Task: estimate the r²SCAN+rVV10 result for MnS$_2$O$_6$F$_2$ (P$\bar{3}$, no. 147) (remark: other calculations of this phase find no net moment).
Answer: total spin moment 5.00 μB/formula unit

Q: What does HSE06 give for Al$_6$RhNi$_2$Co$_2$Ru (Pmm2, no. 25) (remark: another spin order may be lower)?
A: The magnetic moment is 1.72 μB/formula unit.